Sc6S7 [R-3]; r2SCAN+rVV10; shear modulus: 42 GPa; Young's modulus E: 106 GPa